Calculated properties

Q: What does r²SCAN+U give for Fe2IrMnO6 in Ibca, orthorhombic?
A: The cell volume V (Z = 8) is 856.0 Å³.

Task: estimate the DFT-HSE06 result for FeHf2N in P63/mmc, hexagonal (remark: doubtful).
Answer: cell volume V (Z = 2) 120.1 Å³

Q: What does DFT (LDA) give for Ge3Si5 in Cm, monoclinic?
A: The cell volume V is 329.7 Å³, the number of formula units Z is 2 and the volume per atom is 20.61 Å³.

Task: estimate the r²SCAN+rVV10 result for CdI2-type NiO2.
Answer: cell volume V 28.83 Å³, number of formula units Z 1 and volume per atom 9.610 Å³

Q: What does DFT-r2SCAN give for Si5Ge3O16 in P1?
A: The cell volume V is 290.7 Å³ and the number of formula units Z is 1.

Task: estimate the r²SCAN+SOC result for SnC5Si2 in P3m1.
Answer: cell volume V 87.62 Å³ and number of atoms in the cell 8

Q: What does DFT-HSE06 give for CaMoF6 in Fm-3m?
A: The cell volume V is 597.8 Å³ and the number of atoms in the cell is 32.

Q: What does DFT-r2SCAN give for AgAu3P2Sb2Sr4 in Imm2, orthorhombic?
A: The cell volume V is 621.5 Å³ and the number of atoms in the cell is 24.

Task: estimate the DFT-r2SCAN result for Co4Fe in C2/m, monoclinic.
Answer: cell volume V (Z = 2) 111.3 Å³

Q: What does DFT-PBEsol give for AsBaPb in P21/m, monoclinic (remark: doubtful: it relaxed to a cell whose proportions differ from the given one's by over 8%)?
A: The cell volume V (6 atoms) is 196.1 Å³.

Task: estimate the PET-OMAD-S (machine-learned potential) result for BeHg3S4 in P-43m, cubic.
Answer: cell volume V 175.0 Å³, number of atoms in the cell 8 and volume per atom 21.88 Å³

Task: estimate the PET-OMat-S (machine-learned potential) result for Co5Pt2 in C2/m, monoclinic.
Answer: cell volume V 172.7 Å³ and number of atoms in the cell 14

Task: estimate the DFT-PBE result for MoN2Zr in R-3m, rhombohedral.
Answer: cell volume V (hexagonal axes, Z = 3) 132.8 Å³

Task: estimate the DFT-r2SCAN result for Au3Al in I4/mmm.
Answer: cell volume V (Z = 2) 133.7 Å³

Task: estimate the DFT-r2SCAN result for Ga2MgZn in P4/mmm, tetragonal.
Answer: cell volume V 67.60 Å³, number of formula units Z 1 and volume per atom 16.90 Å³

Task: estimate the MACE-MPA-0 (machine-learned potential) result for As2Ga2MgO7 in R32, rhombohedral.
Answer: cell volume V (hexagonal axes) 517.8 Å³ and number of formula units Z 3